{"formula": "Ta3N5", "sg": "Cmcm", "case": "nickel atom occupying a tantalum lattice site, site 8f at 0 0.13 0.56", "xc": "HSE06", "remark": "further charges may be stable", "zero-phonon line for electron capture in charge state -2 [eV]": 1.18, "reorganisation energy λ for electron capture by a centre of charge -2 [eV]": 0.82, "mean phonon energy Eph for capture of an electron by the -2 charge state [meV]": 68, "lower-bound estimate of the Huang–Rhys parameter S for electron trapping in charge state -2": 12.1, "classical electron capture barrier ΔEb (initial charge -2) [eV]": 0.04}
{"formula": "B-Ta2O5", "case": "manganese atom occupying a tantalum lattice site", "xc": "HSE06", "zero-phonon line for electron capture in charge state -1 [eV]": 2.38, "reorganisation energy λ for electron capture by a centre of charge -1 [eV]": 1.26, "mean phonon energy Eph for capture of an electron by the -1 charge state [meV]": 89, "lower-bound estimate of the Huang–Rhys parameter S for electron trapping in charge state -1": 14.1, "classical electron capture barrier ΔEb (initial charge -1) [eV]": 0.25, "luminescence band maximum for radiative capture of an electron by the defect with charge -1 [eV]": 1.13}
{"formula": "Bi2DyO4I", "sg": "P4/mmm", "case": "iron atom occupying a dysprosium lattice site", "xc": "r2SCAN with HSE06 band edges", "ZPL energy for hole capture by the -1 charge state [eV]": 1.60, "Franck–Condon relaxation energy on hole trapping by the -1 charge state [eV]": 0.58, "mean phonon energy ħω for hole capture at q = -1 [meV]": 55, "Huang–Rhys factor S (lower bound, hole capture, q = -1)": 10.5, "classical NMP hole-capture barrier (initial charge state -1) [eV]": 0.45, "free-to-bound emission peak (radiative hole capture, initial q = -1) [eV]": 1.02}
{"formula": "hexagonal TiBaO3", "case": "interstitial barium", "xc": "r2SCAN with HSE06 band edges", "remark": "The perfect crystal gains by a distortion that a defect or a carrier set off in another calculation, so it is probably unstable at 0 K, and these numbers are for the undistorted form", "ZPL energy for hole capture by the +1 charge state [eV]": 3.03, "Franck–Condon relaxation energy on hole trapping by the +1 charge state [eV]": 0.85, "mean phonon energy ħω for hole capture at q = +1 [meV]": 75, "Huang–Rhys factor S (lower bound, hole capture, q = +1)": 11.3, "classical NMP hole-capture barrier (initial charge state +1) [eV]": 1.41, "free-to-bound emission peak (radiative hole capture, initial q = +1) [eV]": 2.18}
{"formula": "thortveitite (Sc2Si2O7)", "sg": "C2/m", "case": "chlorine atom occupying an oxygen lattice site, site 2c at 0 0 0.5", "xc": "r2SCAN with HSE06 band edges", "ZPL energy for hole capture by the 0 charge state [eV]": 5.51, "Franck–Condon relaxation energy on hole trapping by the 0 charge state [eV]": 0.94, "mean phonon energy ħω for hole capture at q = 0 [meV]": 81, "Huang–Rhys factor S (lower bound, hole capture, q = 0)": 11.6, "classical NMP hole-capture barrier (initial charge state 0) [eV]": 5.55, "free-to-bound emission peak (radiative hole capture, initial q = 0) [eV]": 4.57}
{"formula": "PbFCl-type NdSF", "case": "interstitial sulfur", "xc": "r2SCAN with HSE06 band edges", "zero-phonon line for electron capture in charge state +1 [eV]": 1.45, "reorganisation energy λ for electron capture by a centre of charge +1 [eV]": 0.56, "mean phonon energy Eph for capture of an electron by the +1 charge state [meV]": 33, "lower-bound estimate of the Huang–Rhys parameter S for electron trapping in charge state +1": 16.9, "classical electron capture barrier ΔEb (initial charge +1) [eV]": 0.35, "luminescence band maximum for radiative capture of an electron by the defect with charge +1 [eV]": 0.89}
{"formula": "CdZnSe2", "sg": "P3m1", "case": "Zn vacancy", "xc": "r2SCAN+rVV10 with HSE06 band edges", "zero-phonon line for electron capture in charge state -1 [eV]": 1.07, "reorganisation energy λ for electron capture by a centre of charge -1 [eV]": 0.39, "mean phonon energy Eph for capture of an electron by the -1 charge state [meV]": 13, "lower-bound estimate of the Huang–Rhys parameter S for electron trapping in charge state -1": 29.9, "classical electron capture barrier ΔEb (initial charge -1) [eV]": 0.29, "luminescence band maximum for radiative capture of an electron by the defect with charge -1 [eV]": 0.67}
{"formula": "In2Ge2O7", "sg": "Fd-3m", "case": "Mg on In's site", "xc": "r2SCAN with HSE06 band edges", "remark": "further charges may be stable", "zero-phonon line for electron capture in charge state 0 [eV]": 2.14, "reorganisation energy λ for electron capture by a centre of charge 0 [eV]": 1.01, "mean phonon energy Eph for capture of an electron by the 0 charge state [meV]": 60, "lower-bound estimate of the Huang–Rhys parameter S for electron trapping in charge state 0": 16.7, "classical electron capture barrier ΔEb (initial charge 0) [eV]": 0.32, "luminescence band maximum for radiative capture of an electron by the defect with charge 0 [eV]": 1.13}
{"formula": "ordered In0.5Al0.5As", "sg": "R3m", "case": "indium vacancy", "xc": "r2SCAN+rVV10 with HSE06 band edges", "remark": "further charges may be stable", "ZPL energy for hole capture by the 0 charge state [eV]": 0.78, "Franck–Condon relaxation energy on hole trapping by the 0 charge state [eV]": 0.25, "mean phonon energy ħω for hole capture at q = 0 [meV]": 17, "Huang–Rhys factor S (lower bound, hole capture, q = 0)": 14.5, "classical NMP hole-capture barrier (initial charge state 0) [eV]": 0.29, "free-to-bound emission peak (radiative hole capture, initial q = 0) [eV]": 0.53}
{"formula": "Al4SnO7", "sg": "Pmn21", "case": "Cl on O's site, site 4b at 0.15 0.2 0.66", "xc": "r2SCAN with HSE06 band edges", "remark": "further charges may be stable", "ZPL energy for hole capture by the 0 charge state [eV]": 3.77, "Franck–Condon relaxation energy on hole trapping by the 0 charge state [eV]": 1.50, "mean phonon energy ħω for hole capture at q = 0 [meV]": 49, "Huang–Rhys factor S (lower bound, hole capture, q = 0)": 30.7, "classical NMP hole-capture barrier (initial charge state 0) [eV]": 0.86, "free-to-bound emission peak (radiative hole capture, initial q = 0) [eV]": 2.27}
{"formula": "ordered Ga0.125Al0.875N", "sg": "Cm", "case": "nitrogen-on-aluminum antisite, site 4b at 0.25 0.25 0.5", "xc": "HSE06", "ZPL energy for hole capture by the -1 charge state [eV]": 2.80, "Franck–Condon relaxation energy on hole trapping by the -1 charge state [eV]": 1.31, "mean phonon energy ħω for hole capture at q = -1 [meV]": 72, "classical NMP hole-capture barrier (initial charge state -1) [eV]": 0.42, "free-to-bound emission peak (radiative hole capture, initial q = -1) [eV]": 1.49, "full width at half maximum of the emission band at 300 K for hole capture at charge -1 [eV]": 0.77}
{"formula": "V3LaO9", "sg": "P2_1/m", "case": "molybdenum atom occupying a vanadium lattice site, site 4f at 0.44 0.57 0.3", "xc": "r2SCAN with HSE06 band edges", "ZPL energy for hole capture by the 0 charge state [eV]": 3.22, "Franck–Condon relaxation energy on hole trapping by the 0 charge state [eV]": 0.59, "mean phonon energy ħω for hole capture at q = 0 [meV]": 78, "Huang–Rhys factor S (lower bound, hole capture, q = 0)": 7.6, "classical NMP hole-capture barrier (initial charge state 0) [eV]": 2.91, "free-to-bound emission peak (radiative hole capture, initial q = 0) [eV]": 2.62}